First-principles data

According to r2SCAN meta-GGA, VPt2Ag (P4/mmm, no. 123) has a wavelength of the dip in R(λ) of 690 nm and a reflectivity at the dip of 61 %.
At the r²SCAN+rVV10 level, PtAu2Bi4 (Cmmm) shows a volume-normalized absorption cross section of a small nanosphere in water (400–700 nm) of 16 μm²/μm³ and a volume-normalized absorption cross section of a small nanosphere in water (700–1350 nm) of 4.8 μm²/μm³.